DFT results

1. MgY4Se7 in Cm: PBEsol electron band mass 0.52 m0
2. Na2TlAlF6 in R3: r²SCAN electron band mass 0.92 m0
3. Cd5ZnSSe5 in P3m1, -1% biaxial strain in the (0001) plane: PBEsol electron band mass 0.06 m0
4. YI3 (yttrium(III) iodide), freestanding sheet, on the lattice of NpI3: EV93 electron band mass 0.66 m0